Computed values

[DFT-r2SCAN] CuTi4S8 (space group F-43m): formation energy = -1.43 eV/atom
[DFT-r2SCAN] Sc₂Cu₄ZnGa₃ (space group P4̄m2, no. 115) (remark: elastically unstable): density = 6.61 g/cm³